| formula | symmetry | theory | bulk modulus [GPa] |
|---|---|---|---|
| Fe5MnBi3BaK2O15 | P-1 | DFT (r2SCAN) | 71 |